First-principles data

Within DFT-r2SCAN, tetragonal Pd3Pt2Ag(101) surface (P4/mmm) (terminated by Pd (out of PdPt), with Pt (out of PdPt) and PdAg beneath) is found to have an E_surf of 1.67 J/m².
Within r2SCAN with HSE06 band edges, v_Cd in monoclinic BiCdS2Br (C2/m) (on the 2a site, fractional coordinates 0, 0, 0) (remark: further charges may be stable) is found to have a (2+/4+) CTL above the VBM of 0.51 eV, a (2+/4+) CTL below the CBM of 2.07 eV, a (2-/2+) CTL above the VBM of 0.93 eV and a (2-/2+) CTL below the CBM of 1.65 eV.
Within N12, rhombohedral ordered InAs0.75Sb0.25 (R3m) (-1.5% (0001) biaxial strain) (remark: without LO-TO splitting) is found to have a highest phonon wavenumber at q = 0 (without LO–TO splitting) of 217 cm-1.
Pd14CuIn (Amm2) was studied in DFT-r2SCAN, where its N(EF) equals 1.08 per eV per atom.
tetragonal Pt2CuGa (I4/mmm) was studied in DFT-r2SCAN, where its elastic stiffness constant C11 equals 284 GPa, its elastic stiffness constant C12 equals 183 GPa, its elastic stiffness constant C13 equals 185 GPa, its elastic stiffness constant C33 equals 258 GPa, its elastic stiffness constant C44 equals 81.0 GPa and its elastic stiffness constant C66 equals 108 GPa.
Within DFT-r2SCAN, hexagonal Ca3Ag5 (P-62m) is found to have a bulk resistivity times mean free path along the axis where the product is largest of 18.4 ×10⁻¹⁶ Ω m².
CuPt-ordered In2AsSb (R3m) was studied in PET-OMat-S (machine-learned potential), where its average volume per atom equals 33.1 Å³ per atom.
Ba2SrAs2 (P-3m1) was studied in r2SCAN+rVV10 shifted to the HSE06 gap, where its calculated energy difference ΔE (absorption onset minus band gap) equals 0.42 eV, its lowest photon energy with direct absorption coefficient α_dir ≥ 10 μm⁻¹ equals 1.84 eV, its direct optical absorption coefficient α at λ = 589 nm equals 15 per μm and its ideal solar cell efficiency η (thickness L = 0.5 μm, direct absorption) equals 19.9 %.
FeCl2·2H2O (C2/m) was studied in r2SCAN+U+rVV10 (remark: has imaginary modes; without LO-TO splitting), where its highest phonon wavenumber at q = 0 (without LO–TO splitting) equals 3554 cm-1.
Within r2SCAN+U shifted to the HSE06 gap, triclinic Ca3V10O25 (P1) is found to have a n(589 nm, E nearly ⊥ ac) of 2.05, a principal refractive index at 589 nm (axis inclined 19° to c) of 2.44 and an index of refraction at 589 nm along a principal axis tilted 17° from a of 3.66.
α-calcium borohydride (Fddd) was studied in DFT-r2SCAN (remark: has imaginary modes), where its phonon cutoff frequency equals 2486 cm-1 and its highest longitudinal-optic mode frequency at the Brillouin zone centre equals 2483 cm-1.
tetragonal ReOF3 (P42/mnm) was studied in r2SCAN+rVV10, where its unscreened Drude plasma frequency ħω_p equals 3.75 eV, its smallest principal value of unscreened ħω_p equals 0.03 eV, its lowest plasmon energy equals 2.55 eV, its photon-energy span of the clear window above the plasmon equals 0.70 eV and its solar absorptance αs (opaque) equals 57 %.